Calculated properties

barium tantalum oxynitride (No. 123), electrons
functional: HSE06 + spin-orbit coupling
Seebeck coefficient at 300 K and a carrier concentration of 1e+18 cm⁻³: -413 uV/K
Seebeck coefficient at 300 K and a carrier concentration of 1e+19 cm⁻³: -234 uV/K
Seebeck coefficient at 300 K and a carrier concentration of 1e+20 cm⁻³: -108 uV/K
Seebeck coefficient at 300 K and a carrier concentration of 1e+21 cm⁻³: -41 uV/K

KHg4Bi3 (P4/mmm)
functional: r²SCAN
average volume per atom: 32 A^3/atom

NiFeTeO₆ (No. 102)
functional: r2SCAN+U
298 K rms displacement ⟨u_c²⟩^(1/2) of nickel atoms: 0.053 Å
root mean square atomic displacement (Ni, ⊥ c, 298 K): 0.060 Å
298 K rms displacement ⟨u_c²⟩^(1/2) of iron atoms: 0.056 Å
root mean square atomic displacement (Fe, ⊥ c, 298 K): 0.068 Å
298 K rms displacement ⟨u_c²⟩^(1/2) of tellurium atoms: 0.049 Å
root mean square atomic displacement (Te, ⊥ c, 298 K): 0.055 Å

MgLaAgSi₂(100) (No. 119), 8.5 Å film
functional: PBEsol+D3
density of states within about 0.2 eV of the Fermi energy: 0.601 states/eV per atom

cubic SrTiO₃(100)/tetragonal Cu₂CdSnS₄(001)
functional: r2SCAN+rVV10
ideal work of separation (W_sep): 0.88 J/m^2
minimum interfacial distance: 1.93 Å
interfacial dipole energy: 0.09 eV

Na₂PaIrO₆ (No. 12)
functional: r²SCAN
NN Ir–O separation: 1.94 Å
NN Pa–O separation: 2.15 Å
NN Na–O separation: 2.41 Å

TlNdMo2O8 (P4/nnc)
functional: r²SCAN
CBM effective mass: 1.60 m0

CaGa₂SnO₆ (No. 148)
functional: r²SCAN
CBM effective mass: 0.37 m0

RhPdIn₂ (No. 123)
functional: r²SCAN
resistivity–mean free path product along the worst axis: 13.6 ×10⁻¹⁶ Ω m²

cubic boron arsenide (No. 216)
functional: GGA-PBEsol
lattice constant a: 4.767 Å
experiment: a = 4.777 Å

MnP2O6 (C2/c), (001) surface, ending in 2 O over O and P, from the bulk band edges
functional: HSE
surface electron affinity χ: 2.4 eV

Sc2Pt3Si5 (Ibam)
functional: r²SCAN
DOS at EF with SOC: 0.25 per eV per atom
cohesive energy Ec including the spin-orbit interaction: 5.54 eV/atom

In₄As₃P (No. 215), C replacing P
functional: r2SCAN+rVV10 with HSE06 band edges
(0/1-) charge transition level above the VBM: 0.03 eV
(0/1-) charge transition level below the CBM: 0.62 eV

RbLi₂VO₄ (No. 121)
functional: GGA-PBEsol
CBM effective mass: 3.62 m0

ZnMo₂O₇ (No. 4), H in an interstitial position
functional: HSE
(1+/0) charge transition level above the VBM: 3.39 eV
(1+/0) charge transition level below the CBM: 1.46 eV

ScAg₂Ga (No. 216)
functional: r²SCAN
Sc 3d orbital occupancy per atom: 2.0
barycentre of the filled part of the Sc 3d band referenced to the Fermi energy: -1.91 eV
Ag 4d orbital occupancy per atom: 9.8
barycentre of the filled part of the Ag 4d band referenced to the Fermi energy: -5.12 eV
Ga 4s orbital occupancy per atom: 1.4
barycentre of the filled part of the Ga 4s band referenced to the Fermi energy: -6.43 eV

indium monoxide (No. 139), at 300 K
functional: r²SCAN
median MFP of heat-carrying phonons: 120 nm
median speed of heat-carrying phonons: 2.7 km/s
median lifetime of the phonons responsible for heat conduction: 42 ps

K₄Cr₂O₇ (No. 5)
functional: r2SCAN+U
average volume per atom: 17 A^3/atom

CaZn₃Te₄ (No. 115)
functional: evGW@r2SCAN
theoretical band gap: 2.7 eV

Cu3ZnTe4 (P-43m), neutral Cu-on-Te antisite, 32-atom cell
functional: r2SCAN+D4
density of states within about 0.4 eV of the Fermi energy: 0.601 states/eV per atom

marcasite-type ruthenium diantimonide (No. 58)
functional: r²SCAN
min. optical phonon freq. at Γ (imag. as negative): 93.52 cm-1

KHg₂F₈ (No. 12)
functional: r2SCAN+rVV10
E_hull: 63 meV atom⁻¹
cohesion energy: 2.38 eV/atom
density: 5.32 g/cc
ΔHf (incl. SOC): -1.532 eV/atom

CaAg₂GeSi (No. 107)
functional: r²SCAN
remark: metallic, and in good metals electrons carry most of the heat
Wiedemann–Franz electronic thermal conductivity at 300 K: 72 W/m·K
ratio of bulk modulus to shear modulus: 2.04
longitudinal sound velocity: 4.66 km/s
shear-wave speed cs: 2.54 km/s
average sound speed v_avg: 2.83 km/s
TD: 312 K
minimal lattice thermal conductivity (k_min): 0.74 W/m·K

GaGeMoO6 (P42nm)
functional: HSE
largest unsigned sphere-projected magnetic moment among molybdenum sites: 0.54 Bohr magnetons